First-principles data

compound	symmetry	method	remark	result
monoclinic YHfZr$_2$P$_4$	P2/m, #10	r2SCAN meta-GGA	-	cell volume V 153.9 Å³; number of atoms in the cell 8
monoclinic SrAg$_2$	C2/m, #12	DFT (PBEsol)	-	unit cell volume 294.2 Å³; number of atoms in the cell 12; volume per atom 24.52 Å³
ReMoWO9	P3m1	DFT (PBE)	-	volume of the unit cell (12 atoms) 166.4 Å³
orthorhombic Ag$_4$Zn$_2$Al	Cmmm, #65	r2SCAN meta-GGA	-	unit-cell volume (14 atoms) 237.6 Å³
monoclinic Ga$_2$Si$_2$O$_7$	C2/c, #15	r2SCAN meta-GGA	-	unit cell volume 485.3 Å³; number of atoms in the cell 44
tetragonal Be$_2$AgGaSe$_4$	I$\bar{4}$2m, #121	HSE06 hybrid DFT	-	cell volume V (Z = 2) 332.4 Å³
trigonal SrVAsO$_6$	P312, #149	r2SCAN meta-GGA	-	cell volume V 113.9 Å³; number of atoms in the cell 9
Cs2PbHf2O6	I4/mmm	DFT (PBEsol)	-	volume of the unit cell 398.0 Å³; number of atoms in the cell 22
orthorhombic Cd$_2$HgZnSeS$_3$	Pmm2, #25	Stillinger-Weber (force field)	-	unit cell volume 194.9 Å³; number of formula units Z 1
orthorhombic CsH$_3$	Cmcm, #63	r2SCAN meta-GGA	-	volume of the unit cell 330.2 Å³; number of atoms in the cell 16
monoclinic Rb$_2$TeBr$_3$Cl$_3$	Cm, #8	BLYP	-	cell volume V 711.5 Å³; number of formula units Z 2; volume per atom 39.53 Å³
cubic MnCo$_2$Pb	Fm$\bar{3}$m, #225	HSEsol	doubtful	unit cell volume 244.9 Å³; number of formula units Z 4
triclinic Cu$_{10}$MnPd(PO$_4$)$_4$	P1, #1	r2SCAN meta-GGA	-	volume of the conventional unit cell (Z = 1) 382.1 Å³
trigonal Li$_2$Ga$_2$C$_3$	P$\bar{3}$m1, #164	r2SCAN+rVV10	-	unit cell volume (Z = 2) 194.2 Å³
tetragonal NbMo$_3$	P4/mmm, #123	DFT (PBEsol)	-	cell volume 63.20 Å³; number of atoms in the cell 4
wurtzite MnO	P63mc	r2SCAN+U	-	unit cell volume (4 atoms) 53.20 Å³
Ni2Rh2Pd	Immm	r2SCAN meta-GGA	-	cell volume 129.5 Å³; number of atoms in the cell 10; volume per atom 12.95 Å³
trigonal silver indium disulfide	P3m1, #156	PET-OMat-S (machine-learned potential)	-	volume of the unit cell 102.1 Å³; number of formula units Z 1
tetragonal ScZr$_2$Mg	I$\bar{4}$m2, #119	HSE06 hybrid DFT	-	cell volume V 182.7 Å³; number of formula units Z 2
tetragonal FeNi$_4$Al$_5$	P4/mmm, #123	r2SCAN meta-GGA	-	volume of the conventional unit cell 119.2 Å³; number of atoms in the cell 10
orthorhombic WAlS$_4$	Pmmm, #47	DFT (PBEsol)	-	volume of the conventional unit cell 221.1 Å³; number of atoms in the cell 12
hexagonal Sr$_3$Mg$_3$In$_2$Ga	P$\bar{6}$2m, #189	r2SCAN+SOC	-	unit cell volume (Z = 1) 266.8 Å³; volume per atom 29.65 Å³
TiNb3Li4	Im-3m	DFT-LDA	-	volume of the unit cell (16 atoms) 230.2 Å³
orthorhombic ScTi$_3$N$_5$	Cmcm, #63	r2SCAN+rVV10	-	cell volume 363.2 Å³; number of atoms in the cell 36